cubic cerium hexaboride [Pm$\bar{3}$m] | GGA-PBE | net moment 0.00 μB/formula unit
BeTiN2 [P63mc] | r²SCAN | total magnetic moment 0.00 μB per formula unit
BaCaPb [Pnma] | r²SCAN | total spin moment 0.00 μB/formula unit
CuCr2Se4 [Fd-3m] | HSE | total magnetic moment 5.68 μB/formula unit